At the DFT (r2SCAN) level, ZrAs2O6 in No. 148 shows a unit cell volume (hexagonal axes, Z = 3) of 450.4 Å³.

According to MACE-MPA-0 (machine-learned potential), BiSbS3 in Immm has a unit cell volume (Z = 4) of 491.7 Å³.

At the DFT (r2SCAN) level, Cu2P2O7 in Imm2 shows a unit cell volume of 302.9 Å³, a number of atoms in the cell of 22 and a volume per atom of 13.77 Å³.

According to DFT (r2SCAN), MnCo4 in No. 87 has a unit cell volume of 114.5 Å³ and a number of atoms in the cell of 10.

At the r2SCAN+rVV10 level, BSe in P-3m1 shows a volume of the conventional unit cell (Z = 2) of 65.84 Å³.

At the PBE+D3 level, sodium indate in No. 166 shows a cell volume (hexagonal axes, Z = 3) of 150.0 Å³ and a volume per atom of 12.50 Å³.

According to optB88-vdW, W2S3Se in No. 156 has a unit-cell volume (6 atoms) of 114.2 Å³.

According to PET-OMAD-S+D3(BJ) (machine-learned potential), InGa2N3 in No. 36 has a cell volume of 297.2 Å³ and a number of formula units Z of 4.

At the DFT-LDA level, cubic magnesium germanide shows a conventional cell volume (Z = 4) of 248.3 Å³.

According to r2SCAN+U, Ba2AcUO6 in No. 14 has a unit cell volume (Z = 2) of 364.6 Å³.

According to DFT (PBEsol), iron tetranitride in No. 2 has a volume of the conventional unit cell of 36.20 Å³ and a number of formula units Z of 1.

According to DFT (PBEsol), NiRuAl2 in No. 123 has a volume of the conventional unit cell of 50.09 Å³ and a number of atoms in the cell of 4.

According to DFT (r2SCAN), CaZnSi in No. 194 has a volume of the unit cell of 126.2 Å³, a number of formula units Z of 2 and a volume per atom of 21.04 Å³.

According to optB88-vdW, rock-salt ZrN in Fm-3m has a volume of the conventional unit cell of 97.65 Å³ and a number of formula units Z of 4.

According to rev-vdW-DF2, HfZrMoS6 in P312 (remark: doubtful: the cells may be in different spin or electronic states, so their differences needn't come from the stated change) has a unit-cell volume of 181.3 Å³, a number of atoms in the cell of 9 and a volume per atom of 20.15 Å³.

At the PET-MAD-S 1.6 (machine-learned potential) level, Hf5ZrAlGaN2 in No. 8 shows a volume of the unit cell of 332.2 Å³, a number of formula units Z of 2 and a volume per atom of 16.61 Å³.

At the DFT (PBEsol) level, ScIn3B3 in No. 160 shows a cell volume V (hexagonal axes) of 426.3 Å³, a number of formula units Z of 3 and a volume per atom of 20.30 Å³.

According to rigid-ion Morse (force field), GeSiO4 in No. 82 (remark: doubtful) has a unit cell volume of 226.4 Å³ and a number of atoms in the cell of 12.

At the rev-vdW-DF2 level, Sn2PtS6 in No. 12 shows a unit cell volume (18 atoms) of 388.6 Å³.

At the DFT (r2SCAN) level, pyrochlore bismuth platinate shows a unit cell volume (Z = 8) of 1133 Å³.

According to DFT (PBEsol), Mg4NSbBr2 in No. 119 has a cell volume (Z = 2) of 333.2 Å³.

According to hybrid DFT (HSE06), Lu4SnC2Sb in No. 187 has a unit cell volume (8 atoms) of 164.9 Å³.

According to PET-MAD-S 1.6 (machine-learned potential), NbPtAu in No. 63 has a cell volume V (12 atoms) of 198.7 Å³ and a volume per atom of 16.55 Å³.

According to AM05, Zr4SnC2As in No. 187 has a unit cell volume (Z = 1) of 134.3 Å³.

At the PET-OMat-S (machine-learned potential) level, CaZrSn2Si2 in Imm2 shows a volume of the conventional unit cell (Z = 2) of 285.4 Å³.

According to PET-OMat-S (machine-learned potential), Sc2CuGa2 in No. 12 has a unit cell volume (20 atoms) of 363.7 Å³.

According to DFT (r2SCAN), CdHgZn4Se2Te4 in No. 3 has a volume of the conventional unit cell (12 atoms) of 310.5 Å³.

According to hybrid DFT (HSE06), BeMg3STe3 in No. 160 has a cell volume (hexagonal axes) of 664.9 Å³ and a number of formula units Z of 3.

At the DFT (PBEsol) level, Sc2Rh4ZnIn in No. 12 shows a unit-cell volume of 244.8 Å³, a number of formula units Z of 2 and a volume per atom of 15.30 Å³.

According to hybrid DFT (HSE06), magnesium selenite in No. 62 has a volume of the conventional unit cell of 227.3 Å³, a number of atoms in the cell of 20 and a volume per atom of 11.37 Å³.

At the DFT-LDA level, L10 CuPd in No. 123 shows a cell volume of 25.18 Å³ and a number of atoms in the cell of 2.

According to r2SCAN+rVV10, Cu2In2SiS6 in No. 9 has a conventional cell volume (Z = 4) of 895.0 Å³.